Calculated properties

r2SCAN gives hexagonal Nb2Fe3Zn (P63/mmc) a unit-cell volume of 165.1 Å³, a number of formula units Z of 2 and a volume per atom of 13.76 Å³.